DFT results

BaCu2Al [R-3m], ε_[0001] = +2.25%, uniaxial
functional: r2SCAN
lowest optical-branch frequency at the BZ center (negative for an imaginary mode): 51.33 cm^-1

BaAu(010) surface [Cmcm]
functional: r2SCAN
work function φ: 2.1 eV

Ca2NiRh [R3m]
functional: r2SCAN+rVV10
volume-normalised absorption cross-section of a small spherical particle in water over 400–700 nm: 20 μm²/μm³
volume-normalised absorption cross-section of a small spherical particle in water over 700–1350 nm: 9.2 μm²/μm³

NiIr [R-3m]
functional: r2SCAN
dip position in the reflection spectrum: 500 nm
reflectivity at the dip wavelength: 68 %

Mg3ZnO4 [R-3m], -1.6% uniaxial strain along [1-100]
functional: HSE06
computed direct band gap: 5.228 eV

AcAgOS [P4/nmm]
functional: MACE-MPA-0+D3(BJ) (machine-learned potential)
remark: without LO-TO splitting
highest phonon wavenumber at q = 0 (without LO–TO splitting): 456 cm^-1

CsRb2Au3Br6 [C2/m]
functional: PBEsol
volume per atom: 51 Å3/atom

L21 VRu2Si, at p = 10 GPa
functional: LDA
remark: not the ground state
lowest optical-branch frequency at the BZ center (negative for an imaginary mode): 246.7 cm^-1

LuSe2 [Pmmn], ε_[100] = +3%, uniaxial
functional: PET-OMat-S (machine-learned potential)
remark: doubtful: the cells may differ in a second way, such as a distortion that only some of them made, so their differences needn't come from the stated change
strain energy Es: -6.900 meV/atom
uniaxial stress (tension positive): 2.067 GPa

C4H3KN2O4 [C2/c]
functional: r2SCAN+rVV10
valence-band separation Ev1 − Ev2: 0.00 eV

Sc2Te5O13 [P-1], temp. 600 K
functional: r2SCAN+rVV10
frequency below which phonons contribute 50% of κL: 39 cm^-1
frequency below which phonons contribute 90% of κL: 164 cm^-1

SrYCuTe2Se [Cmcm]
functional: r2SCAN+rVV10
elastic shear modulus: 30.1 GPa
Young's modulus E: 75.2 GPa
Poisson's ratio: 0.25
density ρ: 5.84 g/cc
bulk modulus under hydrostatic loading: 50.1 GPa
universal anisotropic index: 0.26

Hf4Co [I4/m]
functional: r2SCAN
occupation n_5d per Hf atom: 3.1
mean energy of the filled hafnium 5d states measured from the Fermi level: -1.79 eV
occupation n_3d per Co atom: 7.8
mean energy of the filled cobalt 3d states measured from the Fermi level: -2.48 eV

CuGa2AsS2 [I-4m2], conduction electrons
functional: r2SCAN + SOC
remark: The undoped crystal's own electrons and holes change the coefficient by 10 μV/K or more up to 10¹⁸ per cm³ at 600 K and up to 10¹⁹ at 900 K, and the second set's often at heavier doping and lower temperature too. Those values hang on the gap, and on giving electrons and holes the same relaxation time. r2SCAN usually makes a gap too narrow. HSE06 gives these bands a gap of 1.14 eV
Seebeck coefficient S at T = 600 K and doping concentration 1e+18 cm⁻³: -275 uV/K
Seebeck coefficient S at T = 600 K and doping concentration 1e+19 cm⁻³: -154 uV/K
Seebeck coefficient S at T = 600 K and doping concentration 1e+20 cm⁻³: -63 uV/K

MoAlB MAB phase [Cmcm], XPS B 1s signal, reference: ZrB2, in space group 191
functional: r2SCAN
binding energy with respect to EF: 188.65 eV
core-level ΔEb: 0.75 eV
core-level shift in the initial-state approximation: 0.86 eV
core-hole screening contribution to the binding energy shift: -0.11 eV

bismuth orthoborate [P21/c]
functional: r2SCAN
magnitude of CQ(B): 3.04 MHz
highest zero-field quadrupole resonance frequency of the B nuclei: 1.52 MHz

AgSeO3 [P-1]
functional: r2SCAN+rVV10
hole effective mass at 12° from the normal to the ac plane: 2.0 mₑ
hole eff. mass (2° from [101]): 6.5 mₑ
hole eff. mass (25° from [10−1]): 16 mₑ

Mg3VRh4 [R-3m], Cu-on-Rh substitution (next to 7 Mg, 6 Rh and 1 V), substitution level 1/16
functional: r2SCAN+rVV10
energy of substitution: 1.0 eV

Ca3MgPBiI2 [Pm]
functional: PET-MAD-S 1.6+D3(BJ) (machine-learned potential)
lowest optical-branch frequency at the BZ center (negative for an imaginary mode): 51.69 cm^-1

SrNi4C2 [Cmmm]
functional: r2SCAN
E_f: 0.0 eV atom⁻¹

BaSr4Pd [C2/c]
functional: r2SCAN
elastic tensor component C44: 10.1 GPa
elastic tensor component C55: 10.7 GPa
elastic tensor component C66: 7.1 GPa
elastic tensor component C15: -0.8 GPa
elastic tensor component C25: 1.4 GPa
elastic tensor component C35: -1.5 GPa

CdHf(BO3)2 [R-3]
functional: r2SCAN
distance between the nearest boron and oxygen atoms: 1.38 Å
distance between the nearest hafnium and oxygen atoms: 2.08 Å
distance between the nearest cadmium and oxygen atoms: 2.33 Å

Sr2NiCu3Si2 [P3m1]
functional: r2SCAN
volume per atom: 19 Å3/atom

silicon(IV) sulfide [P21/c], XPS Si 2p signal, reference: silicon, in space group 227
functional: r2SCAN
binding energy relative to the valence band maximum: 100.10 eV
core-level ΔEb: 1.31 eV
core-level shift in the initial-state approximation: 0.48 eV
core-hole screening contribution to the binding energy shift: 0.84 eV